Calculated properties

Calculations on Zn3TeS2 [Cc, No. 9] with DFT (r2SCAN) yield a maximum polar-mode LO frequency ωLO of 330 cm-1.